Computed values

Task: estimate the r2SCAN+rVV10 result for FrYZnPo3 (Cmcm).
Answer: ΔEf -1.04 eV per atom